Simulation summary

crystal & space group & system & theory & remark & result \\
\hline
Ta$_2$Fe$_3$Ge & P6$_3$/mmc, hexagonal & - & r2SCAN & - & Ta-5d N(E$_F$) per eV per Ta atom 1.18; Fe-3d N(E$_F$) per eV per Fe atom 0.82; Ge-4s N(E$_F$) per eV per Ge atom 0.013; Ge-4p N(E$_F$) per eV per Ge atom 0.14 \\
SrCrF$_6$ & C2/m, monoclinic & - & r2SCAN+U & - & Cr NQCC (absolute value) 39.6 MHz; highest nuclear quadrupole resonance frequency of chromium 20.1 MHz \\
monoclinic HfO2 & P21/c & interstitial N next to interstitial N & HSE06 & N_i–N_i(-6) can rearrange into a lower defect; N_i–N_i(-6) is lower with its parts further apart; the host may rearrange around N_i–N_i(-6); N_i–N_i(-6) may not be converged; N_i(-3) can rearrange into a lower defect; the host may rearrange around N_i(-3); N_i can rearrange into a lower defect & pair binding energy (N$_\text{i}^{3-}$ + N$_\text{i}^{3-}$ -> (N$_\text{i}$–N$_\text{i}$)$^{6-}$, isolated defects minus complex) -1.37 eV \\
Li2CaUF8 & I-4 & - & HSE06 & - & theoretical minimum direct band gap 3.44 eV \\